DFT results

Task: estimate the r2SCAN result for Pd6Pt2Sb in Immm.
Answer: number of electrons in occupied 4d states per Pd atom 9.3, Pd 4d-band center vs. EF (occupied states) -2.66 eV, number of electrons in occupied 5d states per Pt atom 9.0, Pt 5d-band center vs. EF (occupied states) -2.96 eV, number of electrons in occupied 5s states per Sb atom 1.5 and Sb 5s-band center vs. EF (occupied states) -10.27 eV

Task: estimate the r2SCAN result for Zr₃Ti₂Cu₃ in Immm, No. 71.
Answer: number of electrons in occupied 4d states per Zr atom 3.3, Zr 4d-band center vs. EF (occupied states) -1.85 eV, number of electrons in occupied 3d states per Ti atom 2.9, Ti 3d-band center vs. EF (occupied states) -1.29 eV, number of electrons in occupied 3d states per Cu atom 9.6 and Cu 3d-band center vs. EF (occupied states) -3.47 eV